{"formula": "Si₅GeP₈", "sg": "No. 9", "xc": "r2SCAN meta-GGA", "cell volume V (56 atoms) [Å³]": 1157}
{"formula": "BeNi", "sg": "R-3m", "xc": "DFT (PBEsol)", "cell volume V (hexagonal axes, Z = 3) [Å³]": 52.22}